MoTi2Si6 in C222; r²SCAN; Im ε_inter at ħω = 3 eV: 18; Im ε_inter at ħω = 5 eV: 24
Ir3Nb2Mg in P4/mmm; PET-OMat-S (machine-learned potential); volume: 16.0 Å^3/atom
AgMn16Cr7O32 in P-1; HSE; calculated bandgap: 2.16 eV
BiNi2Hf2 in P4/mbm; r²SCAN; principal component of the electric field gradient at the hafnium site: -22.1 ×10²¹ V/m²; EFG asymmetry parameter η at the Hf site: 0.76; Hf NQCC (absolute value): 1800 MHz; highest zero-field quadrupole resonance frequency of the Hf nuclei: 362 MHz; principal component of the electric field gradient at the nickel site: 3.77 ×10²¹ V/m²; EFG asymmetry parameter η at the Ni site: 0.39
C34H32N2S2 in P-1; r²SCAN+rVV10; principal component of the electric field gradient at the nitrogen site: -12.3 ×10²¹ V/m²; EFG asymmetry parameter η at the N site: 0.06; N NQCC (absolute value): 6.10 MHz; highest zero-field quadrupole resonance frequency of the N nuclei: 4.66 MHz; principal component of the electric field gradient at the sulfur site: 18.4 ×10²¹ V/m²; EFG asymmetry parameter η at the S site: 0.92
Ag3NbTe2Se2 in Cmm2; r²SCAN+rVV10; average vibrational frequency of the silver atoms: 95 1/cm; average vibrational frequency of the niobium atoms: 203 1/cm; average vibrational frequency of the tellurium atoms: 115 1/cm; average vibrational frequency of the selenium atoms: 156 1/cm
CuPtNb in P-6m2; r²SCAN; volume: 14.8 Å^3/atom
Zn2CuSr2P3 in P6_3/mmc, at 300 K; r²SCAN; cubic force at classical thermal amplitudes (% of harmonic): 23; percentage share of four-phonon interactions in the scattering of heat-conducting phonons: 8; coherences' conductivity κ_C as a percentage of total lattice thermal conductivity: 3
In2CdGeSb4 in I-42m; LDA; elastic modulus C44: 29.83 GPa; max. Γ phonon freq. (computed cell): 212.1 1/cm; Poisson's ratio (Voigt–Reuss–Hill average): 0.296; longitudinal acoustic velocity (polycrystalline average): 3.662 km s⁻¹; S-wave velocity of the polycrystalline material: 1.971 km s⁻¹; Debye temperature (elastic): 206.5 K
Al4AgYGe2 in R-3m; r²SCAN; D(E_F): 0.18 per eV per atom
Cd2MgS3 in Cmc2_1; derived from HSE06, and from the study of doping limits (r²SCAN+rVV10, against HSE06's band edges); energy span from the hole-doping limit to the electron-doping limit: 3.28 eV
Tl4TeBrF in P21/m; r²SCAN+rVV10; mean Tl Bader volume: 30.5 Å3; mean Te Bader volume: 41.0 Å3; mean Br Bader volume: 37.9 Å3; mean F Bader volume: 14.4 Å3
VAgK2Cl6 in I4/m; r²SCAN+U+rVV10 shifted to the HSE06 gap; RI (long-wavelength limit): 1.86; high-frequency dielectric constant ε_∞: 3.47; n(589 nm): 1.94; birefringence Δn at long wavelengths: 0.098; birefringence at a wavelength of 589 nm: 0.150; constringence: 11
AuAgCs4F in P2_1/m; r²SCAN; formation energy per atom: -0.84 eV/atom
ZrCrO4 in P1; r²SCAN+U; depth of the opposite-spin VBM below the overall VBM: 0.92 eV; energy of the other spin channel's band edge above the conduction band minimum: 1.58 eV
TiBaO3 in R-3; DD-r²SCANH; calculated bandgap: 6.02 eV [experimental value: TiBaO3 (tetragonal perovskite): band gap 3.2 eV (approximate value)]
TiAg2Zn4 in Cmmm; r²SCAN; total magnetic moment per atom: 0.15 μ_B/atom
Sc4ZnAs4S in R3m; GGA-PBEsol (remark: without LO-TO splitting); highest phonon wavenumber at q = 0 (without LO–TO splitting): 373 1/cm
WCrLaO6 in P-31c; r²SCAN with spin–orbit coupling; W orbital moment for magnetization along the c axis: -0.010 μ_B; Cr orbital magnetic moment (spin quantization axis along [1 −1 0]): -0.026 μ_B; W orbital magnetic moment (spin quantization axis along [1 −1 0]): -0.006 μ_B
NbLa2BaN4 in Cmcm; r²SCAN (remark: metallic, and in good metals electrons carry most of the heat); Pugh ratio (K/G): 2.52; longitudinal wave speed c_L: 5.03 km s⁻¹; sound velocity v_T (shear mode): 2.56 km s⁻¹; average sound velocity: 2.87 km s⁻¹; characteristic Debye temperature Θ: 322 K; minimum lattice thermal conductivity κ_min: 0.80 W/m·K
In2MgCa3 in P4/mmm; r²SCAN; resistivity–mean free path product along the worst axis: 14.8 ×10⁻¹⁶ Ω m²
β-Mo2N(001) on an orthorhombic ZrGe2(010) substrate; r²SCAN+rVV10; work per unit area to separate the interface into two free surfaces: 2.95 J/m²; shortest film–substrate distance: 2.41 Å; contact potential: -0.03 eV
SrSbSe2F in P4/nmm; vdW-DF3-opt2; total magnetic moment per atom: 0.00 μ_B/atom
Li2Tc4O9 in C2/c, (001) surface; r²SCAN (remark: may be polar); surface energy γ: 1.21 J/m²
Ru2VSi in Fm-3m; TM (remark: not the ground state; doubtful: it includes the strain energy of another functional's geometry); formation energy per atom: -0.66 eV/atom
RbCsSiTe2Se in C2/m; r²SCAN+rVV10; volume: 39.7 Å^3/atom
SmLaNa2S4 in P2/m; r²SCAN; volume: 24.6 Å^3/atom
Rh8Ru, thin film exposing the (100) face, about 8 Å thick ({110} on the underlying cubic axes), with Ni for the outermost Rh; HSE; total magnetic moment per atom: 0.72 μ_B/atom
C15H15Cl2N3O4 in P-1; HSE; calculated smallest valence-to-conduction band separation at the same k-point: 4.45 eV; calculated band gap with SOC: 4.45 eV
Hg3S2Se in R3m; GGA-PBEsol; wavenumber of the lowest-lying optical phonon at the Brillouin zone centre (negative if imaginary): 15.83 1/cm; lattice thermal conductivity (κ_xx + κ_yy + κ_zz)/3 at 300 K: 0.812 W/m·K; in-plane (⊥ c) lattice thermal conductivity at 300 K: 0.844 W/m·K; c-axis component of the lattice thermal conductivity tensor at 300 K: 0.748 W/m·K; average κ_L at 300 K (isotopically pure): 0.814 W/m·K
Rh(111)/anti-CdI2-type Nb2C(0001) stack; r²SCAN+rVV10 (remark: this method failed its lab check); reversible work per unit area to separate the interface into two free surfaces: 6.07 J/m²; work of adhesion (limited to the metal's work of cohesion): 5.34 J/m²; angle of contact: 0 degrees
monoclinic Ni3Sn4(001) on a chalcopyrite MgGeAs2(001) substrate; r²SCAN+rVV10 (remark: this method failed a lab check: work of separation); work per unit area to separate the interface into two free surfaces: 1.48 J/m²